Simulation summary

| crystal | theory | remark | film ε_∞,zz (z along the surface normal) |
|---|---|---|---|
| ferroelectric orthorhombic HfO2(100)/δ-NbN(100) stack | r²SCAN+rVV10 | this method missed its lab check | 4.63 |